First-principles data

Rb2AuF (R-3m) by HSE06 hybrid DFT => cell volume (hexagonal axes) 383.1 Å³, number of formula units Z 3, volume per atom 31.92 Å³
CaBe2N2 (No. 140) by r2SCAN meta-GGA => unit cell volume 424.8 Å³, number of atoms in the cell 40
Cs3TeH (No. 221) by DFT (PBEsol) => conventional cell volume 192.5 Å³, number of atoms in the cell 5
AgBi2US6 (No. 146) by r²SCAN+rVV10 => conventional cell volume (hexagonal axes) 756.3 Å³, number of atoms in the cell 30